First-principles data

Q: What does r2SCAN meta-GGA give for Fe$_{0.66}$Zr$_{0.16}$B$_{0.18}$ metallic glass (remark: a learned potential made the glass)?
A: The vibrational entropy at 300 K is 3.26 k_B per atom and the zero-point energy is 45.4 meV/atom.

Q: What does r²SCAN+rVV10 give for a-Zr$_{0.6}$W$_{0.4}$O$_{2.4}$ (remark: a learned potential made the glass)?
A: The vibrational entropy at 300 K is 2.42 k_B per atom and the zero-point energy is 71.7 meV/atom.

Q: What does r2SCAN meta-GGA give for Fe$_{0.3}$Co$_{0.27}$Cr$_{0.27}$Nb$_{0.16}$ metallic glass (remark: a learned potential made the glass; some cells are partly ordered)?
A: The vibrational entropy at 300 K is 3.72 k_B per atom and the zero-point energy is 34.6 meV/atom.

Task: estimate the r²SCAN+rVV10 result for a-C$_{4}$H (2.340 g/cm3) (remark: a learned potential made the glass).
Answer: vibrational entropy at 300 K 0.568 k_B per atom and zero-point energy 196 meV/atom

Task: estimate the r²SCAN+rVV10 result for amorphous Si87Al13 oxynitride with 76% N (remark: a learned potential made the glass).
Answer: vibrational entropy at 300 K 1.29 k_B per atom and zero-point energy 109 meV/atom

Task: estimate the r²SCAN+rVV10 result for a-Si$_{0.72}$P$_{0.28}$O$_{2.14}$ (remark: a learned potential made the glass).
Answer: vibrational entropy at 300 K 1.72 k_B per atom and zero-point energy 106 meV/atom

Task: estimate the r2SCAN meta-GGA result for Co$_{0.75}$W$_{0.05}$B$_{0.2}$ metallic glass (remark: a learned potential made the glass).
Answer: vibrational entropy at 300 K 3.03 k_B per atom and zero-point energy 48.9 meV/atom

Q: What does r²SCAN+rVV10 give for amorphous Zr91Ta9 oxide (remark: a learned potential made the glass)?
A: The vibrational entropy at 300 K is 2.26 k_B per atom and the zero-point energy is 68.7 meV/atom.

Task: estimate the r²SCAN+rVV10 result for amorphous zirconium yttrium silicon oxynitride (Y/(Zr+Y+Si) = 0.26, Si/(Zr+Y+Si) = 0.07, N/(N+O) = 0.36) (remark: a learned potential made the glass).
Answer: vibrational entropy at 300 K 2.32 k_B per atom and zero-point energy 68.5 meV/atom

Q: What does r²SCAN+rVV10 give for amorphous In62Sn38 oxide (remark: a learned potential made the glass)?
A: The vibrational entropy at 300 K is 2.56 k_B per atom and the zero-point energy is 63.6 meV/atom.

Q: What does r²SCAN+rVV10 give for a-C-Si (29 at.% Si, balance C, 2.052 g/cm3) (remark: a learned potential made the glass)?
A: The vibrational entropy at 300 K is 1.27 k_B per atom and the zero-point energy is 121 meV/atom.

Task: estimate the r²SCAN+rVV10 result for amorphous Si46N28B15C11 at 2.865 g/cm³ (remark: a learned potential made the glass).
Answer: vibrational entropy at 300 K 1.35 k_B per atom and zero-point energy 103 meV/atom

Task: estimate the r2SCAN meta-GGA result for Fe$_{0.74}$Zr$_{0.02}$Co$_{0.01}$Cu$_{0.01}$Si$_{0.13}$B$_{0.09}$ metallic glass (remark: a learned potential made the glass).
Answer: vibrational entropy at 300 K 3.21 k_B per atom and zero-point energy 44.4 meV/atom

Task: estimate the r²SCAN+rVV10 result for a-Ta$_{0.39}$Zr$_{0.38}$Hf$_{0.23}$O$_{2.2}$ (remark: a learned potential made the glass).
Answer: vibrational entropy at 300 K 2.38 k_B per atom and zero-point energy 69.7 meV/atom

Task: estimate the r²SCAN+rVV10 result for amorphous Mg50Zr50 oxide (remark: a learned potential made the glass).
Answer: vibrational entropy at 300 K 2.12 k_B per atom and zero-point energy 69.9 meV/atom

Task: estimate the r²SCAN+rVV10 result for amorphous Sn52Zn28Ge20 oxide (remark: a learned potential made the glass).
Answer: vibrational entropy at 300 K 2.41 k_B per atom and zero-point energy 69.0 meV/atom

Q: What does r²SCAN+rVV10 give for a-C-Si (35 at.% Si, balance C, 2.462 g/cm3) (remark: a learned potential made the glass)?
A: The vibrational entropy at 300 K is 1.20 k_B per atom and the zero-point energy is 115 meV/atom.

Task: estimate the r²SCAN+rVV10 result for a-Si$_{0.58}$Mg$_{0.21}$P$_{0.21}$O$_{1.9}$ (remark: a learned potential made the glass).
Answer: vibrational entropy at 300 K 1.77 k_B per atom and zero-point energy 101 meV/atom

Task: estimate the r²SCAN+rVV10 result for a-As$_{0.05}$Te$_{0.78}$Se$_{0.06}$S$_{0.11}$ (remark: a learned potential made the glass).
Answer: vibrational entropy at 300 K 5.89 k_B per atom and zero-point energy 19.5 meV/atom

Task: estimate the r2SCAN meta-GGA result for a-Zr-N-W (40 at.% N and 10 at.% W, balance Zr) (remark: a learned potential made the glass; some cells are partly ordered).
Answer: vibrational entropy at 300 K 2.93 k_B per atom and zero-point energy 52.9 meV/atom

Task: estimate the r²SCAN+rVV10 result for a-Zr$_{0.53}$Al$_{0.36}$Ta$_{0.11}$O$_{1.88}$ (remark: a learned potential made the glass).
Answer: vibrational entropy at 300 K 2.04 k_B per atom and zero-point energy 75.9 meV/atom

Task: estimate the r²SCAN+rVV10 result for amorphous Ge15S50Te35 (remark: a learned potential made the glass).
Answer: vibrational entropy at 300 K 4.61 k_B per atom and zero-point energy 33.1 meV/atom

Task: estimate the r²SCAN+rVV10 result for a-Ge$_{0.05}$As$_{0.21}$Te$_{0.74}$ (remark: a learned potential made the glass).
Answer: vibrational entropy at 300 K 5.87 k_B per atom and zero-point energy 19.0 meV/atom

Task: estimate the r²SCAN+rVV10 result for amorphous silicon-nitrogen-hydrogen (38 at.% Si, 27 at.% N and 35 at.% H, 2.098 g/cm3) (remark: a learned potential made the glass).
Answer: vibrational entropy at 300 K 1.27 k_B per atom and zero-point energy 143 meV/atom